Computed values

With r2SCAN+rVV10, we obtain for Ba₃InSe₄Cl (space group #140) an electron density of states mass of 0.50 m_e, an effective density of conduction states at 300 K of 8.8e+18 per cm³, a distance to the next conduction band of 0.30 eV, a hole mass of 1.3 m_e, a hole density of states mass of 1.6 m_e and an effective density of valence states at 300 K of 5e+19 per cm³.

With r2SCAN+U, we obtain for SrCaMnTiO₆ (space group #99) an electron density of states mass of 1.3 m_e, an effective density of conduction states at 300 K of 3.8e+19 per cm³, a distance to the next conduction band of its spin of 1.01 eV, a hole mass of 1.6 m_e, a hole density of states mass of 3.0 m_e and an effective density of valence states at 300 K of 1.3e+20 per cm³.